r²SCAN gives Ca2AgSi2 (C2/m) a unit-cell volume (Z = 4) of 441.0 Å³.

r²SCAN gives Ce1 F2 O1 (P6<sub>3</sub>/mmc) a unit-cell volume (Z = 2) of 96.16 Å³ and a volume per atom of 12.02 Å³.

GGA-PBEsol predicts that Ba1 Mg1 Pd2 Zn2 (P-3m1) has a unit-cell volume (6 atoms) of 125.0 Å³.

optB88-vdW gives Ba1 Mg1 (Cmcm) a unit-cell volume of 334.3 Å³ and a number of formula units Z of 4.

r²SCAN predicts that Fe1 Pd3 Pt2 (Cmmm) has a unit-cell volume of 175.9 Å³ and a number of formula units Z of 2.

r²SCAN gives Mn7 Ni1 (I4/mmm) (remark: not the ground state; doubtful) a unit-cell volume (16 atoms) of 166.7 Å³ and a volume per atom of 10.42 Å³.

SevenNet-0 (machine-learned potential) gives As1 Li3 Se4 (P-43m) a unit-cell volume of 197.1 Å³ and a number of formula units Z of 1.

r²SCAN gives Cd1 Hg1 Mg1 Te3 (P3m1) a unit-cell volume of 418.2 Å³ and a number of atoms in the cell of 12.

PET-OMat-S (machine-learned potential) gives Ag2 Bi2 Cu1 Fe1 O8 (P-4) a unit-cell volume of 226.8 Å³ and a number of formula units Z of 1.

r2SCAN+U predicts that Cs3 Mn1 O5 Se1 (P-1) has a unit-cell volume of 438.0 Å³ and a number of formula units Z of 2.

GFN1-xTB (tight binding) gives Pb5 Sn1 Te6 (C2/m) a unit-cell volume (24 atoms) of 700.9 Å³.

HSE12s gives Mo2 N3 Ta1 (R32) a unit-cell volume (hexagonal axes, 18 atoms) of 181.1 Å³.

r²SCAN gives Co2 Ni1 Ta1 (P4/mmm) a unit-cell volume (Z = 1) of 47.36 Å³.

GGA-PBE gives GeSb2Te4 (R-3m) a unit-cell volume (hexagonal axes, 21 atoms) of 646.2 Å³ and a volume per atom of 30.77 Å³.

r²SCAN predicts that Au1 Ti1 Zn2 (P4/mmm) has a unit-cell volume of 62.16 Å³ and a number of formula units Z of 1.

SevenNet-l3i5 (machine-learned potential) predicts that As1 In4 P3 (Amm2) has a unit-cell volume of 435.1 Å³ and a number of formula units Z of 2.